According to r2SCAN+rVV10 shifted to the HSE06 gap, CsDyMnS3 (Cmcm) has a refractive index na at 589 nm of 2.32, a refractive index nb at 589 nm of 2.13 and a n (E ∥ c, λ = 589 nm) of 2.35. At the SevenNet-l3i5+D3(BJ) (machine-learned potential) level, Cd6ZnSe3Te4 (R3m) shows a VRH shear modulus G of 11.93 GPa, a Young's modulus (Voigt–Reuss–Hill average) of 32.75 GPa, an elastic stiffness constant C11 of 63.16 GPa, an elastic stiffness constant C12 of 35.51 GPa, an elastic stiffness constant C13 of 30.21 GPa and an elastic stiffness constant C33 of 67.60 GPa. According to HSE06 hybrid DFT, orthorhombic Au3Cu2Sn (#65) (constrained to the Cu2In3Sn lattice) has a DOS near EF (about ±0.2 eV) of 0.270 states/eV per atom. At the r2SCAN meta-GGA level, orthorhombic Mg3PdSn (#51) shows a DOS(EF) of 0.28 per eV per atom. According to r2SCAN meta-GGA, orthorhombic CoGdGe (#62) has a nearest-neighbour bond length d(Co–Ge) of 2.48 Å and a nearest-neighbour bond length d(Gd–Co) of 2.88 Å. According to r2SCAN meta-GGA, orthorhombic Ga9Ge11Y12 (#38) has a number of electrons in occupied 4s states per Ge atom of 1.3, a germanium 4s band centre (filled states only, Fermi level at zero) of -8.68 eV, a number of electrons in occupied 4p states per Ge atom of 2.8 and a germanium 4p band centre (filled states only, Fermi level at zero) of -3.09 eV. At the r2SCAN meta-GGA level, monoclinic Ca2O9Rb2Si3 (#7) shows an average volume per atom of 16.2 Å^3/atom. According to r2SCAN meta-GGA, trigonal Ba2InZn6 (#164) has an average Bader charge of Ba of 1.13 e, an average Bader charge of Zn of -0.28 e and an average Bader charge of In of -0.57 e.